{"compound": "Li3ReH6", "space_group": "Cmc21", "method": "r2SCAN with spin–orbit coupling", "valence-band spin splitting [meV]": 13, "spin-splitting parameter α of the valence band [eV Å]": 0.13, "conduction-band spin splitting [meV]": 47, "CB spin-splitting coefficient α [eV Å]": 0.41}